According to DFT-r2SCAN, YLa3O6 in R-3 has a rms displacement along one axis at 0 K (La) of 0.032 Å, a rms displacement along one axis at 0 K (Y) of 0.035 Å and a rms displacement along one axis at 0 K (O) of 0.060 Å.
According to r2SCAN+rVV10, WBi6O12 in R-3 has a rms displacement along one axis at 0 K (Bi) of 0.031 Å, a rms displacement along one axis at 0 K (W) of 0.028 Å and a rms displacement along one axis at 0 K (O) of 0.063 Å.
At the DFT-r2SCAN level, ordered Mg0.75Cd0.25O in Pmmm shows a rms displacement along one axis at 0 K (Mg) of 0.050 Å, a rms displacement along one axis at 0 K (Cd) of 0.033 Å and a rms displacement along one axis at 0 K (O) of 0.055 Å.
At the DFT-r2SCAN level, Ca2Ge7O16 in P-4b2 shows a rms displacement along one axis at 0 K (Ca) of 0.049 Å, a rms displacement along one axis at 0 K (Ge) of 0.035 Å and a rms displacement along one axis at 0 K (O) of 0.055 Å.
According to DFT-r2SCAN, InMnCu2S4 in I-42m has a rms displacement along one axis at 0 K (Cu) of 0.052 Å, a rms displacement along one axis at 0 K (Mn) of 0.049 Å, a rms displacement along one axis at 0 K (In) of 0.042 Å and a rms displacement along one axis at 0 K (S) of 0.052 Å.
At the DFT-r2SCAN level, NiAs-type manganese antimonide shows a rms displacement along one axis at 0 K (Mn) of 0.047 Å and a rms displacement along one axis at 0 K (Sb) of 0.039 Å.
At the DFT-r2SCAN level, ZrNb3O6 in R-3 shows a rms displacement along one axis at 0 K (Zr) of 0.032 Å, a rms displacement along one axis at 0 K (Nb) of 0.030 Å and a rms displacement along one axis at 0 K (O) of 0.054 Å.
At the DFT-r2SCAN level, Pd3TlO4 in Fm-3m shows a rms displacement along one axis at 0 K (Tl) of 0.044 Å, a rms displacement along one axis at 0 K (Pd) of 0.032 Å and a rms displacement along one axis at 0 K (O) of 0.050 Å.
According to DFT-r2SCAN, Ni4Zr2HfSb4 in I-42m has a rms displacement along one axis at 0 K (Hf) of 0.029 Å, a rms displacement along one axis at 0 K (Zr) of 0.034 Å, a rms displacement along one axis at 0 K (Ni) of 0.040 Å and a rms displacement along one axis at 0 K (Sb) of 0.033 Å.